First-principles data

With r2SCAN+rVV10, we obtain for SiO2 (101) (I-42d) covered by orthorhombic Si2N2O (010) a shortest distance across of 1.63 Å.